DFT results

Ag2MgSiSe3S (space group Cm); GW (G0W0 from r2SCAN); theoretical smallest direct gap: 2.24 eV; quasi-particle pole strength at the valence band top: 0.77; quasiparticle weight at the conduction band minimum: 0.80; theoretical energy gap including spin-orbit interaction: 2.19 eV; theoretical minimum vertical band gap in the presence of SOC: 2.22 eV